Simulation summary

[DFT (r2SCAN)] Ag4Au2In (C2/m): energy above hull = 97 meV/atom, cohesive energy = 2.98 eV/atom, states at Fermi level = 0.31 per eV per atom, unenhanced Sommerfeld coefficient = 5.04 mJ/(mol K²), density = 11.47 g/cm³, formation energy with spin-orbit coupling = -0.018 eV/atom
[PBEsol+DMFT] AgAl₅BaNi (#12): electronic heat capacity coefficient γ = 6.216 mJ/(mol K²)
[r2SCAN+rVV10] BiPd₄Sb₁₂ (#204): energy above hull = 72 meV/atom, cohesive energy = 3.35 eV/atom, states at Fermi level = 0.55 per eV per atom, unenhanced Sommerfeld coefficient = 22.1 mJ/(mol K²), density = 8.13 g/cm³, formation energy with spin-orbit coupling = -0.188 eV/atom
[DFT (r2SCAN)] Au₂La₃Si₃ (#63): energy above hull = 48 meV/atom, cohesive energy = 4.94 eV/atom, states at Fermi level = 0.80 per eV per atom, unenhanced Sommerfeld coefficient = 15.04 mJ/(mol K²), density = 7.68 g/cm³, formation energy with spin-orbit coupling = -0.881 eV/atom
[DFT (r2SCAN)] AuLaOS (#67): lowest optical phonon at the zone centre (negative if imaginary) = 41.83 cm⁻¹, mean linear thermal expansion coefficient at 300 K = 11.32 10⁻⁶/K, mean Grüneisen parameter at 300 K = 1.466, heat capacity at constant pressure at 300 K = 91.52 J/(mol K), entropy at 298.15 K = 132.16 J/(mol K)
[PBEsol+DMFT] TbNiAl2 (Cmcm), (001) surface, 3.4 Å film: electronic heat capacity coefficient γ = 8.268 mJ/(mol K²)
[DFT (r2SCAN)] GaInPd₂Ti₂ (#187): energy above hull = 39 meV/atom, cohesive energy = 4.36 eV/atom, states at Fermi level = 0.56 per eV per atom, unenhanced Sommerfeld coefficient = 7.92 mJ/(mol K²), density = 8.34 g/cm³
[a learned potential, harmonic, at constant volume, on a structure that the potential relaxed and DFT didn't] InS₃Sb (#11): harmonic heat capacity at 298 K by a learned potential = 116.5 J/(mol K)
[DFT (r2SCAN)] CoY₂ (#12): energy above hull = 72 meV/atom, cohesive energy = 4.33 eV/atom, states at Fermi level = 0.72 per eV per atom, unenhanced Sommerfeld coefficient = 5.07 mJ/(mol K²), density = 5.15 g/cm³
[PBEsol+DMFT] MgNbRu₂ (#225): electronic heat capacity coefficient γ = 7.132 mJ/(mol K²)
[r2SCAN+rVV10] amorphous 60.2SnO₂-32.3SiO₂-7.5In₂O₃ (mol%) (remark: a learned potential made the glass): vibrational entropy at 300 K = 2.23 k_B per atom, zero-point energy = 78.5 meV/atom
[PBEsol+DMFT] V2Se (P4/nmm), on the lattice of Ta2Se: electronic heat capacity coefficient γ = 6.015 mJ/(mol K²)